DFT results

Q: What does r²SCAN give for La3Ga5HfO14 (P321) (remark: signs depend on the cell's orientation)?
A: The piezoelectric strain coefficient (d11) is -2.5 pC/N and the piezoelectric strain coefficient (d14) is 3.7 pC/N.

Task: estimate the r²SCAN result for Ti7MnFe16Si8 (No. 160).
Answer: calculated band gap 0.0 eV

Task: estimate the r²SCAN result for La2Ir4AuSn3 (P-4m2) (remark: metallic, and in good metals electrons carry most of the heat).
Answer: bulk over shear modulus 4.12, longitudinal sound speed 3.86 km/s, transverse sound speed 1.65 km/s, mean sound speed 1.87 km/s, Debye temperature 200 K and minimum lattice thermal conductivity 0.51 W/(m K)

Task: estimate the r²SCAN+rVV10 shifted to the HSE06 gap result for C16H12FIO2S (No. 2).
Answer: refractive index at long wavelengths 1.83, electronic permittivity 3.34, refractive index at 589 nm 1.88, birefringence at long wavelengths 0.267, birefringence at 589 nm 0.306 and Abbe number 20

Q: What does r²SCAN give for Ca2RhAg3 (No. 166)?
A: The volume is 20 Å³/atom.

Task: estimate the r²SCAN result for RhPd14Ga (No. 38).
Answer: electrons per atom (filled shells, Ga 4p) 2.0 and band centre from the Fermi level (filled shells, Ga 4p) -3.91 eV

Task: estimate the HSE06 result for HgMg3S2Te2 (R3m).
Answer: calculated band gap 1.0 eV

Q: What does r²SCAN+rVV10 give for C10H10Cl6N2Os (No. 72)?
A: The field gradient Vzz (N) is 1.49 ×10²¹ V/m², the quadrupole coupling size (N) is 0.737 MHz and the highest NQR line (N) is 0.610 MHz.